Compound  Space group  Method  Mass per unit volume [g cm⁻³]  Decomposition energy (negative if stable) [meV/atom]  E_coh [eV atom⁻¹]
Ga2SiS  I-42d  r²SCAN+rVV10  3.89  55  3.81